Simulation summary

We ran r2SCAN+rVV10 on BaTbAgS3 (C2/m) and found that its elastic stiffness constant C11 is 108 GPa, its elastic stiffness constant C12 is 36.3 GPa, its elastic stiffness constant C13 is 41.5 GPa, its elastic stiffness constant C22 is 113 GPa, its elastic stiffness constant C23 is 49.2 GPa and its elastic stiffness constant C33 is 103 GPa.
We ran DFT (r2SCAN) on Sr2PtZn2 (C2/m) and found that its elastic stiffness constant C11 is 52.5 GPa, its elastic stiffness constant C12 is 29.0 GPa, its elastic stiffness constant C13 is 24.4 GPa, its elastic stiffness constant C22 is 63.9 GPa, its elastic stiffness constant C23 is 42.2 GPa and its elastic stiffness constant C33 is 74.8 GPa.